With PBEsol+DMFT at 600 K with J = 0.95 eV and a fixed double counting, we obtain for Mn$_2$NbSi (space group Fm-3m) (j: 0.95, double counting: fixed, bands: pbesol, kelvin: 600) a proportion of states on the magnetic ions at the poorer edge of the DMFT band gap, defined as 0 if the gap is absent or set by a broad band of 0.00 %.

Calculations on Fe$_2$RhPd$_5$ (space group Pbam) with DFT-r2SCAN yield a net magnetization of 0.98 T and a spin polarization ratio at the Fermi level of -43 %.

Calculations on CsCdGaCl$_6$ (space group P312) with MACE-MPA-0+D3(BJ) (machine-learned potential) yield a frequency of the lowest Γ-point optical mode (negative values denote imaginary frequencies) of 48.15 cm⁻¹.

Calculations on zinc-site tungsten ($\mathrm{W_{Zn}}$) in chalcopyrite zinc silicon arsenide (space group I-42d) (substituted fraction x = 1/10) with BEEF-vdW yield a calculated electronic gap between occupied and empty levels of 0.364 eV.